{"formula": "Au4Ag3Cd2", "sg": "C2/m, No. 12", "xc": "HSE06 hybrid DFT", "volume of the conventional unit cell [Å³]": 325.6, "number of atoms in the cell": 18, "volume per atom [Å³]": 18.09}